Compound	Symmetry	Functional	Remark	Result
orthorhombic Hf1 O6 Sr2 Zr1	Pmma	DFT-PBEsol	-	volume of the unit cell 272.0 Å³; number of atoms in the cell 20; volume per atom 13.60 Å³
rhombohedral Au1 Mn1	R-3m	DFT-PBEsol	not the ground state	unit-cell volume (hexagonal axes) 96.46 Å³; number of atoms in the cell 6
MgIn2S4	Imma	DFT-PBE	-	cell volume (28 atoms) 639.0 Å³; volume per atom 22.82 Å³
hexagonal Sb3 Y1 Zn3	P63/mmc	SevenNet-0 (machine-learned potential)	-	volume of the unit cell (14 atoms) 376.4 Å³
tetragonal La1 O4 V1	I41/a	AM05	-	volume of the unit cell (Z = 4) 319.6 Å³
orthorhombic Ag1 Au1 S1	Cmcm	DFT-PBE	doubtful: it relaxed to a cell whose proportions differ from the given one's by over 8%	unit cell volume (Z = 4) 281.3 Å³; volume per atom 23.44 Å³
MnGa2Si3	Cmmm	DFT-r2SCAN	-	conventional cell volume (Z = 24) 2540 Å³; volume per atom 17.64 Å³
cubic Cd1 I3 K1	Pm-3m	DFT-r2SCAN	-	unit cell volume (Z = 1) 210.0 Å³; volume per atom 42.00 Å³
rhombohedral Cd2 Mg2 Se7 Zn3	R3m	SevenNet-0+D3(BJ) (machine-learned potential)	-	volume of the unit cell (hexagonal axes) 1061 Å³; number of atoms in the cell 42
SiC2	P42/mmc	DFT-r2SCAN	-	volume of the unit cell 68.52 Å³; number of formula units Z 2
La4YAcIn2	I4/mmm	DFT-PBEsol	-	unit cell volume 497.1 Å³; number of formula units Z 2
FeBi2	Pnnm	DFT-PBEsol	doubtful: it relaxed to a cell whose proportions differ from the given one's by over 8%	volume of the unit cell 135.5 Å³; number of atoms in the cell 6; volume per atom 22.58 Å³